DFT results

Q: What does r2SCAN+rVV10 give for CeAg3Br8 (R-3m)?
A: The Ag-site V_zz is -1.74 ×10²¹ V/m² and the silver electric field gradient (EFG) asymmetry parameter is 0.22.

Task: estimate the r2SCAN+rVV10 with HSE06 band edges result for C on the As site in Rb2Zn2AsP (P-6m2) (in the growth regime where the defect forms most readily).
Answer: formation energy in the 0 charge state with the Fermi level at the valence band maximum 3.05 eV and formation energy in the -1 charge state with the Fermi level at the valence band maximum 3.19 eV

Task: estimate the r2SCAN+rVV10 result for C20H16O2 (P-1).
Answer: ΔE(VB1–VB2) 0.00 eV

Q: What does hybrid DFT (HSE06) give for Cs3Ag2Cl2F5 (I4/mmm)?
A: The maximum absolute local magnetic moment on Ag (atomic-sphere integration) is 0.53 Bohr magnetons and the maximum absolute local magnetic moment on Cl (atomic-sphere integration) is 0.15 Bohr magnetons.